Computed values

orthorhombic YRhAuCu (space group Pmmm) by rev-vdW-DF2 → density of states within about 0.2 eV of the Fermi level 0.133 states/eV per atom
tetragonal Ti2LiSb3 (space group P-4m2), on the lattice of Ti2ZnSb3 by GGA-PBEsol → density of states within about 0.2 eV of the Fermi level 0.750 states/eV per atom, Drude plasma energy (mean over directions) 2.592 eV, Drude plasma energy (in the basal plane) 2.805 eV, Drude plasma energy (along c) 2.103 eV, resistivity times mean free path, ρλ (mean over directions) 20.44 10⁻¹⁶ Ω m², resistivity times mean free path, ρλ (in the basal plane) 18.82 10⁻¹⁶ Ω m²
tetragonal CuO (copper(II) oxide) (space group P42/mmc) by r2SCAN meta-GGA → density of states within about 0.2 eV of the Fermi level 0.554 states/eV per atom, mean Fermi velocity 2.952 10⁵ m/s
Ta2RuN3 (space group P-62m), (10-10) surface, 17.7 Å film by WC → density of states within about 0.2 eV of the Fermi level 0.580 states/eV per atom
tetragonal Ta3Ni (space group P4/mmm) by rev-vdW-DF2 (remark: doubtful) → density of states within about 0.2 eV of the Fermi level 0.964 states/eV per atom, mean Fermi velocity 2.861 10⁵ m/s
rhombohedral LaNiAl4Ge2 (space group R-3m) by GGA-PBEsol → density of states within about 0.2 eV of the Fermi level 0.234 states/eV per atom
trigonal Sc2ZrN3 (space group P-3m1), (11-20) surface plane, 9.5 Å film by r2SCAN meta-GGA → density of states within about 0.2 eV of the Fermi level 0.277 states/eV per atom
tetragonal VCo (space group P4/nmm) by LDA+SOC → density of states within about 0.2 eV of the Fermi level 1.275 states/eV per atom, largest spin moment on one atom 0.806 μB, largest orbital moment on one atom, in size 0.048 μB